Computed values

According to r2SCAN+rVV10, ZnGaIO6 (space group P42nm) has a density of 6.27 g/cc, a signed distance to the hull of all other phases (positive above) of -4 meV/atom and a cohesive energy Ec of 3.74 eV atom⁻¹. At the r2SCAN meta-GGA level, glassy La12Ni82P6 (remark: a learned potential made the glass) shows a density of 8.21 g/cc. At the r2SCAN+rVV10 level, Sc2In2C (space group P-3m1) shows a density of 5.71 g/cc, a signed distance to the hull of all other phases (positive above) of -18 meV/atom, a cohesive energy Ec of 4.88 eV atom⁻¹ and an electronic DOS g(EF) of 0.47 per eV per atom. At the r2SCAN+rVV10 level, amorphous Si16Sb12Te49S23 (remark: a learned potential made the glass) shows a density of 4.39 g/cc. According to r2SCAN+rVV10, Be3PoTe2 (space group P3m1) has a density of 5.83 g/cc, a signed distance to the hull of all other phases (positive above) of 5 meV/atom and a cohesive energy Ec of 3.52 eV atom⁻¹. According to r2SCAN+rVV10, amorphous Si75Al25 oxide (remark: a learned potential made the glass) has a density of 2.30 g/cc. According to r2SCAN meta-GGA, ErNiSi (space group Pnma) has a density of 8.57 g/cc, a signed distance to the hull of all other phases (positive above) of -29 meV/atom and an electronic DOS g(EF) of 0.53 per eV per atom. At the r2SCAN meta-GGA level, MoSi2-type FeAl2 (space group I4/mmm) shows a density of 4.81 g/cc, a signed distance to the hull of all other phases (positive above) of -21 meV/atom, a cohesive energy Ec of 4.21 eV atom⁻¹ and an electronic DOS g(EF) of 0.01 per eV per atom. At the r2SCAN meta-GGA level, roterbärite (BiCuPdSe3) shows a density of 7.38 g/cc, a signed distance to the hull of all other phases (positive above) of -19 meV/atom and a cohesive energy Ec of 3.35 eV atom⁻¹. According to rev-vdW-DF2, ScGa7Se20 (space group Cm) has a density of 4.97 g/cc and a signed distance to the hull of all other phases (positive above) of 44 meV/atom. At the r2SCAN meta-GGA level, Sr2InSbO6 (space group P21/c) shows a density of 6.30 g/cc, a signed distance to the hull of all other phases (positive above) of -45 meV/atom and a cohesive energy Ec of 4.98 eV atom⁻¹. In the lab, Sr2InSbO6 (cubic, Fm-3m) shows a density of 6.34 g/cm³. At the r2SCAN meta-GGA level, ordered AgCd0.5Zn1.5Al0.5Ga0.5S4 (space group P1) shows a density of 4.301 g/cc, a mean distance to the closest neighbouring atom of 2.329 Å, a cell parameter a of 6.418 Å, a cell length b of 6.677 Å, a unit cell dimension c of 7.905 Å and a Ga–neighbour distance averaged over the 4 closest atoms of 2.280 Å.